crystal, space group, system, functional, remark, result
Al₃As₅BGa, No. 160, +1.5% (0001) biaxial strain, GFN1-xTB (tight binding), -, min. optical phonon freq. at Γ (imag. as negative) 33.61 cm⁻¹
zinc silicate-II, -, "Al incorporated on the Si sublattice, defect formation energy minimized over growth conditions", r2SCAN with HSE06 band edges, further charges may be stable, midgap formation energy 1.48 eV
PdPtAg₁₄ intermetallic, No. 38, -, r²SCAN, -, mean atomic volume 16.9 Å^3/atom
ScTi₂Al₅ intermetallic, No. 139, -, r²SCAN, -, volumetric mass density 3.44 g/cm³; energy relative to the most stable decomposition products 22 meV/atom; cohesive energy 4.38 eV/atom; N(E_F) 0.54 per eV per atom